Simulation summary

crystal	symmetry	system	functional	remark	result
hexagonal GaTi3N2	P6_3/mmc, no. 194	-	DFT (PBEsol)	-	bulk modulus 195 GPa
tetragonal YAg6Si2	P4/mmm, no. 123	-	r2SCAN meta-GGA	-	ε′(633 nm) -8.2; absorptive part ε_2 of the complex permittivity for 633 nm light 11
monoclinic Sr3In2As4	C2/c, no. 15	T = 300 K	r2SCAN+rVV10	-	lattice thermal conductivity (κ_l) along [100] 1.2 W/mK; lattice thermal conductivity along the b axis 1.2 W/mK; phonon thermal conductivity parallel to c 0.90 W/mK
orthorhombic ZrAgAl	Cmcm, no. 63	-	r2SCAN meta-GGA	-	4d orbital population per Zr atom (occupied states) 3.2; Zr 4d-band center vs. E_F (occupied states) -2.15 eV; 4d orbital population per Ag atom (occupied states) 9.7; Ag 4d-band center vs. E_F (occupied states) -5.21 eV; 3p orbital population per Al atom (occupied states) 2.3; Al 3p-band center vs. E_F (occupied states) -3.26 eV
triclinic C18H20N4O8	P-1, no. 2	-	HSE06 hybrid DFT	-	calculated direct band gap 3.23 eV; calculated band gap in the presence of spin-orbit coupling 3.20 eV
trigonal BaMnIrO6	P312, no. 149	-	r2SCAN+U	-	bulk modulus 102 GPa
triclinic C32H30Ag2N4O8	P-1, no. 2	-	r2SCAN+rVV10	-	energy separation between the two highest valence bands 0.22 eV
trigonal Mg7Ag2Ga	P3m1, no. 156	-	r2SCAN meta-GGA	-	average Bader volume of Mg 8.7 Å³; average Bader volume of Ag 51.7 Å³; average Bader volume of Ga 49.7 Å³
Li2MnSiS4	I-4	-	r2SCAN meta-GGA	-	m_h (∥ ab) 3.4 m_0; hole effective mass along c 5.4 m_0
orthorhombic Ca5Sn2As6	Pbam, no. 55	Ca hopping between interstitial positions, ion charge: 2, path: the easiest	HSE06 on a learned potential's paths	-	E_mig 0.75 eV
tetragonal Ca4Sb2S	I-42d, no. 122	-	HSE06+SOC	-	number density of carriers of each sign without doping at 900 K 5e+15 cm^-3
rhombohedral Ti2CO	R3m, no. 160	-	r2SCAN meta-GGA	-	average volume per atom 10 Å3/atom
tetragonal YAgOTe	P4/nmm, no. 129	(103)-oriented surface	r2SCAN meta-GGA	-	surface energy σ 0.7 J/m²
B1 CaO	-	-	r2SCAN meta-GGA	-	one-dimensional root-mean-square displacement of oxygen at 0 K 5.8 pm; one-dimensional root-mean-square displacement of oxygen at 300 K 7.8 pm; one-dimensional root-mean-square displacement of calcium at 0 K 4.4 pm; one-dimensional root-mean-square displacement of calcium at 300 K 7.1 pm
hexagonal ScIr3B2	P6/mmm, no. 191	-	DFT (PBEsol)	-	lattice constant a 5.378 Å; c-axis lattice parameter 3.062 Å; density ρ 13.93 g/cc; mean nearest-neighbour (NN) spacing 2.327 Å; average distance between Ir and its 4 nearest neighbours 2.180 Å
orthorhombic SbOF3	Immm, no. 71	-	r2SCAN+rVV10	-	exfoliation energy 25.8 meV/Å²; exfoliation energy E_exf 79 meV atom⁻¹; ionization potential (IP) of the isolated layer 9.72 eV
monoclinic Th2Co	C2/m, no. 12	-	r2SCAN meta-GGA	-	shortest Th–Co distance 2.66 Å
HfS2 (0001) [P-3m1] with a BaBiO3 (20-1) [C2/m] overlayer	-	-	r2SCAN+rVV10 with HSE06 band edges	-	valence-band offset (film minus the substrate) 1.40 eV; conduction-band offset (film minus the substrate) 0.141 eV
hexagonal ScPtIn	P-62m, no. 189	-	PBEsol+SOC	-	energy below which phonons contribute half of the electrical resistivity at 77 K 5.7 meV
monoclinic Ba8PdAg2	C2/m, no. 12	-	r2SCAN meta-GGA	-	shear modulus 5.6 GPa; E 14.6 GPa; Poisson's ratio (μ) 0.32; density ρ 4.21 g/cc; incompressibility K 13.2 GPa; universal anisotropic index 0.85
monoclinic YP5	P2_1/m, no. 11	-	r2SCAN+SOC	The undoped crystal's own electrons and holes change the coefficient by 10 μV/K or more up to 10¹⁹ per cm³ at 600 K and up to 10²⁰ at 900 K, and the second set's often at heavier doping and lower temperature too. Those values, of which some even have their sign reversed, hang on the gap, and on giving electrons and holes the same relaxation time. r2SCAN usually makes a gap too narrow. HSE06 gives these bands a gap of 0.70 eV	relaxation-time-normalized conductivity at 600 K (undoped, third-highest principal value) 0.11 ×10¹⁸ per Ω m s; relaxation-time-normalized conductivity at 900 K (undoped, third-highest principal value) 0.63 ×10¹⁸ per Ω m s
orthorhombic Ba2CdThS5	Cmc2_1, no. 36	-	r2SCAN+rVV10	-	Th 5f-band center vs. VBM (occupied states) -1.17 eV; 3p orbital population per S atom (occupied states) 5.0; S 3p-band center vs. VBM (occupied states) -1.46 eV
2H-SiC	P6_3mc, no. 186	under +3% shear between [1-100] and [0001]	GFN1-xTB (tight binding)	-	strain energy 3.410 meV atom⁻¹; σ_shear 3.213 GPa
orthorhombic VMn3Ir4	Pmmm, no. 47	-	r2SCAN meta-GGA	metallic, and in good metals electrons carry most of the heat	ratio of bulk modulus to shear modulus 1.87; speed of longitudinal sound waves 5.18 km s⁻¹; transverse speed of sound 2.90 km s⁻¹; mean sound speed 3.23 km s⁻¹; T_D 402 K; minimum lattice contribution to the thermal conductivity 1.1 W/mK